DFT results

| formula | symmetry | method | reflectance (450 nm) [%] | reflectance (550 nm) [%] | reflectance (633 nm) [%] | reflectance (650 nm) [%] |
|---|---|---|---|---|---|---|
| tetragonal Nb2Ni2Pt | P4/mbm | r2SCAN meta-GGA | 59 | 55 | 51 | 51 |
| tetragonal BaRh4Sn6 | I-42m | r2SCAN meta-GGA | 51 | 53 | 52 | 52 |
| orthorhombic Y4PTe3 | Cmmm | r2SCAN+rVV10 | 23 | 24 | 24 | 27 |
| trigonal BaLaIr | P-3m1 | r2SCAN+rVV10 | 30 | 27 | 22 | 25 |
| Ti4Ta4Mo3 | C2/m | r2SCAN meta-GGA | 53 | 55 | 58 | 58 |
| tetragonal Y2MgIr3Ge4 | P-4m2 | r2SCAN meta-GGA | 39 | 43 | 53 | 54 |
| cubic Y3MgN | Pm-3m | r2SCAN meta-GGA | 45 | 46 | 43 | 44 |
| WPd4Pt4 | I4/mmm | r2SCAN meta-GGA | 70 | 69 | 70 | 70 |
| hexagonal Sc2Ni12P7 | P-6 | r2SCAN meta-GGA | 41 | 47 | 48 | 48 |
| tetragonal Ca2Pd4Ga3Sn | P-4m2 | r2SCAN meta-GGA | 57 | 71 | 75 | 75 |
| tetragonal Ti5Rh4Zn | P4/mmm | r2SCAN meta-GGA | 44 | 41 | 48 | 50 |
| orthorhombic Sc3RuC4 | Immm | r2SCAN meta-GGA | 43 | 43 | 46 | 47 |
| hexagonal Sc2AlB6 | P6/mmm | r2SCAN meta-GGA | 37 | 34 | 29 | 31 |
| orthorhombic Sc5Au6Al | Immm | r2SCAN meta-GGA | 37 | 41 | 48 | 50 |
| monoclinic Ba4SI4 | C2/m | r2SCAN+rVV10 | 6 | 4 | 5 | 6 |
| tetragonal CaPt2Ga2 | P4/nmm | r2SCAN meta-GGA | 55 | 69 | 69 | 69 |